{"formula": "Ca2YBiO6", "sg": "P2_1/c", "case": "neutral missing Bi atom", "xc": "r²SCAN", "total magnetic moment difference (cell with one vacancy minus perfect cell) [μ_B]": 1}